Calculated properties

With DFT (PBEsol), we obtain for KCdInCl6 (P312) (on the lattice of RbCdInCl6) a mean nearest-neighbor separation of 2.625 Å and a mean bond length between the K site and its 6 nearest neighbours of 3.249 Å.

Calculations on NiPd4Hg3 (P4/mmm) with r2SCAN meta-GGA yield a density ρ of 13.79 g/cm^3, a cohesive energy Ec of 2.95 eV per atom and a Fermi-level density of states of 0.419 per eV per atom.